Within r2SCAN, Au [Fm-3m] is found to have a volume of the unit cell of 70.10 Å³, a number of atoms in the cell of 4 and a volume per atom of 17.53 Å³. Within LDA, monoclinic Al4AsN3 [Cm] is found to have a volume of the unit cell (16 atoms) of 204.6 Å³. tetragonal CuLiBa2 [P4/mmm] was studied in LDA, where its volume of the unit cell (Z = 1) equals 128.7 Å³. monoclinic Pt3NiZr4Ge4 [Pm] was studied in PET-OMAD-S (machine-learned potential), where its volume of the unit cell equals 196.7 Å³ and its number of formula units Z equals 1. orthorhombic CrCu3Te2S2 [Cmm2] was studied in r2SCAN, where its volume of the unit cell (Z = 2) equals 359.7 Å³. Within r2SCAN, FeSeS [P21/c] is found to have a volume of the unit cell of 179.3 Å³, a number of formula units Z of 4 and a volume per atom of 14.94 Å³. Ag3CdIn4 [Amm2] was studied in r2SCAN+rVV10, where its volume of the unit cell (16 atoms) equals 335.8 Å³. orthorhombic HfPbS3 [Pnma] was studied in r2SCAN, where its volume of the unit cell (20 atoms) equals 485.8 Å³ and its volume per atom equals 24.29 Å³. hexagonal PtMg2 [P6222] was studied in PBEsol, where its volume of the unit cell equals 335.1 Å³ and its number of formula units Z equals 6. Within PET-OMat-S (machine-learned potential), hexagonal SnSrP [P-6m2] is found to have a volume of the unit cell (Z = 1) of 86.00 Å³ and a volume per atom of 28.67 Å³. L12-ordered Au3Cu was studied in PBEsol, where its volume of the unit cell equals 62.74 Å³ and its number of atoms in the cell equals 4. CH2N2 [P21] was studied in r2SCAN, where its volume of the unit cell equals 88.90 Å³ and its number of formula units Z equals 2. triclinic As3PNb4O16 [P1] was studied in SevenNet-0 (machine-learned potential), where its volume of the unit cell equals 338.4 Å³ and its number of atoms in the cell equals 24. tetragonal B4P2BiSb [P-4m2] was studied in r2SCAN, where its volume of the unit cell equals 120.9 Å³ and its number of formula units Z equals 1. rock salt InSe [Fm-3m] was studied in r2SCAN, where its volume of the unit cell equals 201.6 Å³ and its number of atoms in the cell equals 8. CsKGe2F6 [Pm] was studied in r2SCAN, where its volume of the unit cell (10 atoms) equals 202.8 Å³. Within r2SCAN, monoclinic IrYO4 [Pc] is found to have a volume of the unit cell (12 atoms) of 149.0 Å³ and a volume per atom of 12.42 Å³. rhombohedral NiIr [R-3m] was studied in PBE, where its volume of the unit cell (hexagonal axes, 6 atoms) equals 77.46 Å³. Within SevenNet-l3i5+D3(BJ) (machine-learned potential), tetragonal NaK3Se2 [P-4m2] is found to have a volume of the unit cell of 203.3 Å³ and a number of atoms in the cell of 6. hexagonal IrCsSe2 [P63/mmc] was studied in PBE, where its volume of the unit cell equals 210.5 Å³, its number of atoms in the cell equals 8 and its volume per atom equals 26.31 Å³. Within r2SCAN, ZrMoN2 [Pnma] is found to have a volume of the unit cell (16 atoms) of 176.3 Å³. Within optB88-vdW, tetragonal MgTe [P42/mnm] is found to have a volume of the unit cell (8 atoms) of 292.4 Å³ and a volume per atom of 36.55 Å³. monoclinic ZnPb3STe2Se [Pm] was studied in LDA, where its volume of the unit cell (8 atoms) equals 226.7 Å³. rhombohedral SrCaNF [R3m] was studied in LDA, where its volume of the unit cell (hexagonal axes) equals 196.7 Å³ and its number of formula units Z equals 3.